First-principles data

At the r2SCAN + spin-orbit coupling level, BiTeCl [P3m1] shows a VB spin splitting of 140 meV, a spin splitting of the conduction band of 72 meV and a coefficient α of the linear-in-k spin splitting in the conduction band of 1.6 eV Å.
At the r2SCAN + spin-orbit coupling level, Sr₃Sb₂Te₂S₄ [R-3m] shows a VB spin splitting of 0.00 meV, a coefficient α of the SOC-induced valence-band spin splitting of 0.00 eV Å, a spin splitting of the conduction band of 0.00 meV and a coefficient α of the linear-in-k spin splitting in the conduction band of 0.00 eV Å.